Calculated properties

Within PBEsol, MgZrIrIn [F-43m] (+3% uniaxial strain along [110], other dimensions held) (remark: doubtful) is found to have an average electronic part of the relative permittivity of 21.12 and a long-wavelength index of refraction (isotropic average) of 4.595.
Zn2Sb2O7 [C2/m, No. 12] was studied in r2SCAN, where its average electronic part of the relative permittivity equals 3.594 and its long-wavelength index of refraction (isotropic average) equals 1.896.
La2YScO6 [R3] was studied in r2SCAN+D3(BJ), where its average electronic part of the relative permittivity equals 4.239, its long-wavelength index of refraction (isotropic average) equals 2.059 and its birefringence (ne − no) equals -0.048.
Within LDA, Y2MgGeN4 [I-42m, No. 121] is found to have an average electronic part of the relative permittivity of 6.307, a long-wavelength index of refraction (isotropic average) of 2.511 and a birefringence (ne − no) of 0.050.
Within r2SCAN, Cu2ZnICl3 [Cm] is found to have an average electronic part of the relative permittivity of 4.013 and a long-wavelength index of refraction (isotropic average) of 2.003.
Within r2SCAN, AlSc3GeO8 [Cm, No. 8] is found to have an average electronic part of the relative permittivity of 3.891 and a long-wavelength index of refraction (isotropic average) of 1.973.
Zn2HfO4 [C2/m] was studied in r2SCAN+D3(BJ)-ATM, where its average electronic part of the relative permittivity equals 3.923 and its long-wavelength index of refraction (isotropic average) equals 1.981.
TlAt [Fm-3m, No. 225] was studied in PBEsol, where its average electronic part of the relative permittivity equals 8.252, its long-wavelength index of refraction (isotropic average) equals 2.873 and its birefringence (ne − no) equals 0.000.
Within HLE16, InCd2AgS4 [I-42m, No. 121] (biaxially strained by -4.5% in the (001) plane) is found to have an average electronic part of the relative permittivity of 4.608 and a long-wavelength index of refraction (isotropic average) of 2.147.
Within LDA, ordered Mg2Sn0.5Ge0.5O4 [P3m1, No. 156] is found to have an average electronic part of the relative permittivity of 3.365, a long-wavelength index of refraction (isotropic average) of 1.834 and a birefringence (ne − no) of 0.082.
AgZnHgI5 [P1] was studied in PBEsol, where its average electronic part of the relative permittivity equals 5.022 and its long-wavelength index of refraction (isotropic average) equals 2.241.
Within AM05, Y2CN2O2 [P6_3/mmc, No. 194] (ε_[0001] = +2.25%, uniaxial) is found to have an average electronic part of the relative permittivity of 4.068, a long-wavelength index of refraction (isotropic average) of 2.017 and a birefringence (ne − no) of 0.308.
Within PBEsol, RaPo [Fm-3m] is found to have an average electronic part of the relative permittivity of 6.936, a long-wavelength index of refraction (isotropic average) of 2.634 and a birefringence (ne − no) of 0.000.
ordered Mg0.6Zn0.4Te [I-4m2, No. 119] was studied in PBEsol, where its average electronic part of the relative permittivity equals 6.817 and its long-wavelength index of refraction (isotropic average) equals 2.611.
ordered Ba0.5Sr0.5Pb2Te3 [C2/m, No. 12] (ε_[010] = -3.6%, uniaxial) was studied in r2SCAN, where its average electronic part of the relative permittivity equals 12.92 and its long-wavelength index of refraction (isotropic average) equals 3.595.
Within r2SCAN+D3(BJ), V2Ca2O7 [P-1, No. 2] (ε_[010] = -1.5%, uniaxial) is found to have an average electronic part of the relative permittivity of 3.803 and a long-wavelength index of refraction (isotropic average) of 1.950.
Within PBEsol, Al2Ca3Te6 [R3, No. 146] (biaxially strained by -3% in the (0001) plane) is found to have an average electronic part of the relative permittivity of 7.331 and a long-wavelength index of refraction (isotropic average) of 2.708.
VKCl6 [F-43m, No. 216] was studied in PBEsol (remark: doubtful), where its average electronic part of the relative permittivity equals 4.838 and its long-wavelength index of refraction (isotropic average) equals 2.199.
AuAgBaF6 [C2, No. 5] was studied in r2SCAN+D3(BJ)-ATM (remark: doubtful), where its average electronic part of the relative permittivity equals 4.259 and its long-wavelength index of refraction (isotropic average) equals 2.064.
Within SOGGA11, Li2AlBSe4 [I-4] is found to have an average electronic part of the relative permittivity of 5.642, a long-wavelength index of refraction (isotropic average) of 2.375 and a birefringence (ne − no) of 0.054.
In the lab, BAs (zincblende, F-43m) at ambient pressure shows a refractive index of 3.29 (298 K). Within PBEsol, cubic BAs (under 3 GPa) is found to have an average electronic part of the relative permittivity of 9.789, a long-wavelength index of refraction (isotropic average) of 3.129 and a birefringence (ne − no) of 0.000.
Experimentally, PbS (Fm-3m) at ambient pressure has a refractive index of 3.88 (at 413.3 nm). Experimentally, PbS (NaCl type, Fm-3m) at ambient pressure has an electronic permittivity of 17.2 (300 K). PbS [P2_1/m, No. 11] (under 3 GPa) was studied in HLE16, where its average electronic part of the relative permittivity equals 7.590 and its long-wavelength index of refraction (isotropic average) equals 2.755.
BiIn2Pt4Ti4Sb [I-4, No. 82] was studied in PBEsol (remark: doubtful), where its average electronic part of the relative permittivity equals 22.09 and its long-wavelength index of refraction (isotropic average) equals 4.700.
Within r2SCAN, IrRbCs2H6 [Fm-3m, No. 225] is found to have an average electronic part of the relative permittivity of 3.369, a long-wavelength index of refraction (isotropic average) of 1.835 and a birefringence (ne − no) of 0.000.